Simulation summary

r2SCAN+rVV10 predicts that Sr<sub>3</sub>P<sub>2</sub> in Ia-3 (T = 300 K) has a third- to second-order force ratio F<sub>3</sub>/F<sub>2</sub> in percent at classical thermal displacements of 19, a percent 4-phonon contribution to τ⁻¹ of heat-carrying phonons of 3 and an off-diagonal contribution to lattice thermal conductivity in percent of 9.